Computed values

Q: What does r²SCAN give for Ca2Ir4GaSi3 (space group P-4m2)?
A: The N(E_F) with SOC is 0.39 per eV per atom.

Q: What does r²SCAN give for orthorhombic AsPt3V12 (space group Pmmm)?
A: The N(E_F) with SOC is 1.18 per eV per atom.

Q: What does r2SCAN+rVV10 give for AlSi2Te6 (space group C2/c)?
A: The N(E_F) with SOC is 0.31 per eV per atom.

Task: estimate the r²SCAN result for tetragonal CuNi2Sb (space group I4/mmm).
Answer: N(E_F) with SOC 0.47 per eV per atom

Task: estimate the r²SCAN result for orthorhombic Hf2RhZr3 (space group Cmmm).
Answer: N(E_F) with SOC 1.02 per eV per atom and atomization energy per atom with SOC 5.94 eV/atom

Task: estimate the r²SCAN result for C15b-type Cu4InYb.
Answer: N(E_F) with SOC 0.91 per eV per atom

Task: estimate the r²SCAN result for Li4Sc3USe8 (space group R-3m).
Answer: N(E_F) with SOC 0.10 per eV per atom

Task: estimate the r2SCAN+rVV10 result for monoclinic NbPd2Te3 (space group P21/m).
Answer: N(E_F) with SOC 0.49 per eV per atom